Task: estimate the PET-MAD-S 1.6 (machine-learned potential) result for tetragonal Ir6SiGe (I-42m).
Answer: E_f -0.23 eV per atom

Task: estimate the r²SCAN+rVV10 result for trigonal TiP2O6F2 (P-3).
Answer: E_f -2.83 eV per atom